crystal; space group; system; theory; remark; result; measured
InZn₂AgTe₄; Pmn2₁, no. 31; -; DD-r2SCANH with spin-orbit coupling; -; theoretical VBM–CBM gap 1.53 eV; -
AuKI₂; C2/m, no. 12; -; r2SCAN+rVV10; -; net magnetic moment μ 0.00 μ_B/atom; -
MnBaAsF; P4/nmm, no. 129; -; r2SCAN+rVV10; -; enthalpy of formation -2.24 eV/atom; -
MnNaP; P4/nmm, no. 129; -; DFT-r2SCAN; -; "crystal density 3.22 g/cm^3; formation energy with respect to competing phases -161 meV atom⁻¹; E_coh 3.28 eV/atom"; density = 3.13 g/cm³ (Cu2Sb type, measured density)
Al₂Ba₂GeSi; P6̄m2, no. 187; -; DFT-PBEsol; -; "ξ_clean 89 nm; λ⟨ω²⟩ 162 meV²; relative spread of the superconducting gap Δ_k across the Fermi surface 39 %; intrinsic London penetration depth 76 nm; ω_ln 10.2 meV"; -
Cu₄Pt₄Th₃ (011); Immm, no. 71; -; DFT-r2SCAN; -; adsorption energy of the undissociated CH₄ molecule with the r²SCAN meta-GGA -0.22 eV; -
LiMoN2; R3m; -; DFT-r2SCAN; the magnetic order is undecided; "maximum local magnetic moment 0.12 μB; saturation magnetization 0.09 T; modulus of the electron spin polarization P(E_F) 32 %; energy change from FM to the most stable non-FM ordering 2 meV per magnetic atom"; -
RuMoTi₂; Fm3̄m, no. 225; -; r2SCAN, from the optical spectrum; -; plasma frequency ω_p of the free electrons 7.14 eV; -
AlCuCo; Pm, no. 6; -; SevenNet-l3i5 (machine-learned potential); without LO-TO splitting; highest phonon wavenumber at q = 0 (without LO–TO splitting) 416 cm⁻¹; -
Ba2Pt; Pnma; no spin; DFT-r2SCAN; -; "crystal density 5.81 g/cm^3; E_coh 3.97 eV/atom; DOS(E_F) 0.415 per eV per atom"; -
Na2BaAs2; I4/mmm; -; DFT-r2SCAN; -; V/N 27.1 Å³/atom; -
PtPdTe₄O₁₀; P1̄, no. 2; sheet, 2-layer; rVV10; -; cleaving energy 0.91 J/m²; -